* BiSb3 [R-3m]: r²SCAN+rVV10 bulk modulus 38 GPa
* InGa6Sb7 (indium gallium antimonide) [No. 119]: DFT-r2SCAN lowest zone-center optical phonon frequency (negative if imaginary) 34.18 cm-1, mean phonon thermal conductivity κph at a temperature of 300 K 16.77 W/m·K, κL (⊥ c, 300 K) 19.53 W/m·K, mean κ_lat of the monoisotopic crystal at room temperature 17.01 W/m·K
* CaTl2Br4 (calcium thallium bromide) [No. 12], (100) facet, film thickness 12.2 Å: sX-LDA surface ionisation energy 6.8 eV
* ScZrB4 (scandium zirconium boride) [No. 191]: DFT-r2SCAN shear modulus μ 223 GPa, Young's modulus E 498 GPa, Poisson's ratio (μ) 0.12, calculated density 4.88 g/cc, K 217 GPa, elastic anisotropy index Aᵁ 0.11
* Sr3Ag4Sb4 (strontium silver antimonide) [No. 71]: r²SCAN+rVV10 unscreened plasma energy of the conduction electrons 2.19 eV, minimum unscreened plasma energy over polarizations 0.77 eV, first (lowest) plasmon energy 12.06 eV, solar-weighted absorptance of an optically thick sample 59 %, visible light transmittance of a 10 nm film 26 %, width of the hyperbolic region 0.29 eV
* RbHgScTe3 [Cmcm]: r²SCAN+rVV10 electric field gradient Vzz at Rb 1.31 ×10²¹ V/m², η of the EFG at Rb 0.06, modulus of the rubidium nuclear quadrupole coupling e²Qq/h 4.24 MHz, highest NQR transition frequency for Rb 2.12 MHz, electric field gradient Vzz at Sc 2.56 ×10²¹ V/m², η of the EFG at Sc 0.21
* intermetallic YPdAu2 [No. 59]: DFT-r2SCAN minimum Au–Au interatomic distance 2.80 angstrom, Y–Pd nearest-neighbor distance 2.83 angstrom
* T′-La2CuO4 [I4/mmm]: DFT-r2SCAN sum of the elastic compliance constants s11 and s12 at 0 K 3.09 1/TPa, elastic compliance S13 at 0 K -0.99 1/TPa, elastic compliance S33 at 0 K 5.24 1/TPa
* As8Te9 [No. 166], p-type conduction: r²SCAN + SOC (remark: The undoped crystal's own electrons and holes change the coefficient by 10 μV/K or more up to 10¹⁹ per cm³ at 300 K, up to 10²⁰ at 600 K and up to 10²⁰ at 900 K, and the second set's often at heavier doping and lower temperature too. Those values, of which some even have their sign reversed, hang on the overlap, and on giving electrons and holes the same relaxation time. r2SCAN can close a real gap. HSE06 gives these bands no gap) Seebeck coefficient S at room temperature and doping concentration 1e+18 cm⁻³ -20 uV/K, Seebeck coefficient S at room temperature and doping concentration 1e+19 cm⁻³ 19 uV/K, Seebeck coefficient S at room temperature and doping concentration 1e+20 cm⁻³ 81 uV/K, Seebeck coefficient S at room temperature and doping concentration 1e+21 cm⁻³ 40 uV/K
* Zr5SnGe2 (zirconium tin germanide) [No. 69], point defect Zn_Sn, 1/4 substitution: DFT-HSE06 substitutional energy 1.8 eV
* NiSi2/GaN(10-10): r²SCAN with HSE06 band edges (remark: this method failed its lab check) n-type Schottky barrier height 0.74 eV, p-type Schottky barrier height 2.41 eV
* Li3FeSi2O7 [P21]: DFT-r2SCAN formation enthalpy -2.5 eV per atom
* intermetallic La2Ru2Al [No. 15]: DFT-r2SCAN formation enthalpy -0.4 eV per atom
* KNa2BO3 [No. 59], point defect Pm_Na: r²SCAN with HSE06 band edges (remark: further charges may be stable) ZPL position for hole capture by a center of charge +1 3.48 eV, relaxation energy for hole capture in charge state +1 1.00 eV, average phonon energy ⟨ħω⟩ for hole trapping at a defect of charge +1 59 meV, Huang–Rhys factor (lower bound) for hole capture in the +1 charge state 16.9, ΔEb (classical, nonradiative hole capture, q = +1) 1.52 eV, emission peak energy for radiative hole capture in charge state +1 2.47 eV
* ordered Hf0.5Ti0.5W2 [No. 216], (111) facet: DFT-PBEsol E_surf 3.4 J m⁻²
* In2AlPAs2 [No. 6]: DFT (LDA) theoretical E_gap 0.2 eV
* ordered AlSb0.125As0.875 [No. 216], (100) facet, a half-occupied layer of Al termination above 4 As, from the bulk band edges: DFT-r2SCAN surface ionisation energy 5.5 eV
* La6GeAs3S2 [C2/m]: r²SCAN+rVV10 real dielectric function ε1(633 nm) 6.7, optical dielectric constant (imaginary part, 633 nm) 5.7
* Pb2PoI2 [R-3m]: r²SCAN+rVV10 average electron effective mass 0.26 m_0
* intermetallic MgZr2Ir3 [No. 123]: DFT-r2SCAN per-atom electron population of the occupied Zr(4d) states 3.0, centroid of the occupied Zr 4d PDOS (EF = 0) -3.55 eV, per-atom electron population of the occupied Ir(5d) states 8.1, centroid of the occupied Ir 5d PDOS (EF = 0) -3.23 eV
* vanadium diphosphide (VP2) [No. 12], electrons as charge carriers: r²SCAN + SOC (remark: The undoped crystal's own electrons and holes change the coefficient by 10 μV/K or more up to 10²⁰ per cm³ at 300 K, up to 10²¹ at 600 K and up to 10²¹ at 900 K, and the second set's often at heavier doping and lower temperature too. Those values hang on the overlap, and on giving electrons and holes the same relaxation time. r2SCAN can close a real gap. HSE06 gives these bands no gap) Seebeck coefficient S at T = 900 K and doping concentration 1e+18 cm⁻³ -7 uV/K, Seebeck coefficient S at T = 900 K and doping concentration 1e+19 cm⁻³ -8 uV/K, Seebeck coefficient S at T = 900 K and doping concentration 1e+20 cm⁻³ -14 uV/K, Seebeck coefficient S at T = 900 K and doping concentration 1e+21 cm⁻³ -53 uV/K
* C15H9I2N [No. 2]: r²SCAN+rVV10 energy spacing of the two uppermost valence bands 0.00 eV
* Zn4Te3O [No. 215]: rVV10 (remark: without LO-TO splitting) top zone-centre optical mode 310 cm-1
* AlB2-type uranium diboride: DFT-r2SCAN size of the spin moment per uranium atom with spin-orbit interaction included 0.87 μ_B, total spin moment M_spin with spin–orbit coupling (SOC) 1.04 μB per formula unit